Simulation summary

Al$_4$Ru$_5$Zr (#123) by r2SCAN => states at the Fermi level 0.75 per eV per atom
BaSn4 (I4/mmm) by r2SCAN => states at the Fermi level 0.43 per eV per atom
TaCaAs$_2$ (#166) by r2SCAN => states at the Fermi level 0.49 per eV per atom
Rh$_3$Sr (#166) by r2SCAN => states at the Fermi level 1.01 per eV per atom
Nb$_2$Ge (#62) by r2SCAN => states at the Fermi level 0.37 per eV per atom
RuSb$_2$Te (#71) by r2SCAN+rVV10 => states at the Fermi level 0.058 per eV per atom
Ni$_2$NbTeSe$_2$ (#11) by r2SCAN+rVV10 => states at the Fermi level 0.58 per eV per atom
ZnPd$_6$Ti$_5$ (#71) by r2SCAN => states at the Fermi level 0.78 per eV per atom
CuPt$_2$Nb (#59) by r2SCAN => states at the Fermi level 0.42 per eV per atom
InAu$_3$Ag (#11) by r2SCAN => states at the Fermi level 0.28 per eV per atom
Mg2AlTi3S8 (R-3m) by r2SCAN => states at the Fermi level 0.22 per eV per atom
In$_3$Zn$_8$La$_3$ (#71) by r2SCAN => states at the Fermi level 0.43 per eV per atom
Au$_3$Ni$_2$La (#44) by r2SCAN => states at the Fermi level 0.25 per eV per atom
RuHfC (#189) by r2SCAN => states at the Fermi level 0.43 per eV per atom
AlZnPtCo (#216) by r2SCAN => states at the Fermi level 0.21 per eV per atom
GaPtMn (#187) by r2SCAN => states at the Fermi level 0.37 per eV per atom